{"formula": "Cs₃LaCe₂Te₆", "sg": "C2/m, #12", "xc": "r2SCAN+rVV10", "m_e*[010] [m_0]": 17, "electron effective mass m_e* along the a direction [m_0]": 17}
{"formula": "SiO₂", "sg": "P-1, #2", "xc": "r2SCAN meta-GGA", "electron effective mass m_e* along the a direction [m_0]": 0.60, "effective mass of electrons at an angle of 4° to [01−1] [m_0]": 0.69, "effective mass of electrons at an angle of 8° to [011] [m_0]": 0.74, "measured": "SiO2 (amorphous): electron mass = 0.5 m_e (film, tunnelling effective mass, thermally grown thin oxide, Fowler-Nordheim tunnelling)"}
{"formula": "BaV₃O₈", "sg": "P-1, #2", "xc": "r2SCAN+U", "effective mass of electrons at an angle of 23° to the normal of the (100) plane [m_0]": 2.4, "m_e* at 5° from b [m_0]": 5.2, "effective mass of electrons at an angle of 4° to the normal of the ab plane [m_0]": 17}
{"formula": "Ca2ThPuN4", "sg": "P2/m", "xc": "r2SCAN meta-GGA", "m_e*[010] [m_0]": 5.8, "effective mass of electrons at an angle of 8° to [10−1] [m_0]": 30, "effective mass of electrons at an angle of 9° to [101] [m_0]": 34}